According to r²SCAN, ScRu₂Al₂ (space group P4/mbm, no. 127) has a states at the Fermi level per eV per atom of its element (Sc 3d) of 0.24, a states at the Fermi level per eV per atom of its element (Ru 4d) of 0.59 and a states at the Fermi level per eV per atom of its element (Al 3p) of 0.15. According to r²SCAN, Sr₂Cu₁₂Zn₅ (space group R3̄m, no. 166) has a states at the Fermi level per eV per atom of its element (Sr 4d) of 0.69, a states at the Fermi level per eV per atom of its element (Cu 3d) of 0.095 and a states at the Fermi level per eV per atom of its element (Zn 3d) of 0.010. At the r²SCAN level, Ti₂WGa₂ (space group P4/mbm, no. 127) shows a states at the Fermi level per eV per atom of its element (Ti 3d) of 0.80, a states at the Fermi level per eV per atom of its element (W 5d) of 0.83, a states at the Fermi level per eV per atom of its element (Ga 4s) of 0.002 and a states at the Fermi level per eV per atom of its element (Ga 4p) of 0.10. At the r²SCAN level, Sc₆Ru₅As (space group Immm, no. 71) shows a states at the Fermi level per eV per atom of its element (Sc 3d) of 0.24, a states at the Fermi level per eV per atom of its element (Ru 4d) of 0.24, a states at the Fermi level per eV per atom of its element (As 4s) of 0.013 and a states at the Fermi level per eV per atom of its element (As 4p) of 0.22. According to r²SCAN, Ca₃Ga₂Sn₄ (space group C2/m, no. 12) has a states at the Fermi level per eV per atom of its element (Ca 3d) of 0.14, a states at the Fermi level per eV per atom of its element (Ga 4s) of 0.096, a states at the Fermi level per eV per atom of its element (Ga 4p) of 0.12, a states at the Fermi level per eV per atom of its element (Sn 5s) of 0.034 and a states at the Fermi level per eV per atom of its element (Sn 5p) of 0.18. At the r²SCAN level, V₆SiP (space group Pm3̄, no. 200) shows a states at the Fermi level per eV per atom of its element (V 3d) of 1.34, a states at the Fermi level per eV per atom of its element (Si 3p) of 0.15 and a states at the Fermi level per eV per atom of its element (P 3p) of 0.082. According to r²SCAN, Sc₈AuGa₂ (space group C2/m, no. 12) has a states at the Fermi level per eV per atom of its element (Sc 3d) of 0.79, a states at the Fermi level per eV per atom of its element (Au 5d) of 0.15, a states at the Fermi level per eV per atom of its element (Ga 4s) of 0.012 and a states at the Fermi level per eV per atom of its element (Ga 4p) of 0.16. At the r²SCAN level, Ni7Sb3 (space group C2/m) shows a states at the Fermi level per eV per atom of its element (Ni 3d) of 0.69, a states at the Fermi level per eV per atom of its element (Sb 5s) of 0.052 and a states at the Fermi level per eV per atom of its element (Sb 5p) of 0.36. At the r²SCAN level, YbPdAuSi₂ (space group I4̄m2, no. 119) shows a states at the Fermi level per eV per atom of its element (Yb 5d) of 0.41, a states at the Fermi level per eV per atom of its element (Yb 4f) of 1.27, a states at the Fermi level per eV per atom of its element (Pd 4d) of 0.27, a states at the Fermi level per eV per atom of its element (Au 5d) of 0.13 and a states at the Fermi level per eV per atom of its element (Si 3p) of 0.33. At the r²SCAN level, VMn₂Zn (space group P4/mmm, no. 123) shows a states at the Fermi level per eV per atom of its element (V 3d) of 0.16, a states at the Fermi level per eV per atom of its element (Mn 3d) of 0.17 and a states at the Fermi level per eV per atom of its element (Zn 3d) of 0.002. At the r²SCAN level, ScRh₂ (space group Fd3̄m, no. 227) shows a states at the Fermi level per eV per atom of its element (Sc 3d) of 0.49 and a states at the Fermi level per eV per atom of its element (Rh 4d) of 0.51. According to r²SCAN, Cu₂MgAsSe₄ (space group I4̄2m, no. 121) has a states at the Fermi level per eV per atom of its element (Cu 3d) of 0.31, a states at the Fermi level per eV per atom of its element (As 4s) of 0.38, a states at the Fermi level per eV per atom of its element (As 4p) of 0.039 and a states at the Fermi level per eV per atom of its element (Se 4p) of 0.54.